Simulation summary

Cd2ZnS3 [Cmc21] was studied in PET-OMat-S (machine-learned potential), where its unit cell volume (24 atoms) equals 577.0 Å³. Within SevenNet-l3i5 (machine-learned potential), CoPt2NiAl4 [Pm] is found to have a unit cell volume (Z = 1) of 107.7 Å³ and a volume per atom of 13.46 Å³. Within MACE-MPA-0 (machine-learned potential), LaPd2ZnHg [F222] is found to have a unit cell volume (Z = 4) of 425.8 Å³ and a volume per atom of 21.29 Å³. SrPd2Bi2 [P21/m] was studied in r2SCAN+rVV10, where its unit cell volume equals 251.1 Å³ and its number of atoms in the cell equals 10. Within DFT-HSE06, NaScTi2O6 [Pmc21] is found to have a unit cell volume (20 atoms) of 207.4 Å³. double perovskite Ba2NiMoO6 was studied in r2SCAN+U, where its unit cell volume equals 525.2 Å³ and its number of atoms in the cell equals 40. AgCu2Al [P-6m2] was studied in PET-OMat-S (machine-learned potential), where its unit cell volume (4 atoms) equals 65.72 Å³ and its volume per atom equals 16.43 Å³. C14H8Mn2MoN12 [P-1] was studied in r2SCAN+rVV10, where its unit cell volume (Z = 2) equals 956.1 Å³. VAg3 [Pm-3m] was studied in DFT-PBEsol, where its unit cell volume equals 66.19 Å³ and its number of atoms in the cell equals 4. titanium dioxide (TiO2) [Pnma] was studied in DFT-PBE, where its unit cell volume equals 204.6 Å³ and its number of formula units Z equals 4. Within B3LYP, cerium nitride (CeN) [Fm-3m] is found to have a unit cell volume (Z = 4) of 144.4 Å³. BaIn2Te4 [Cccm] was studied in DFT-r2SCAN, where its unit cell volume (28 atoms) equals 1092 Å³ and its volume per atom equals 39.02 Å³.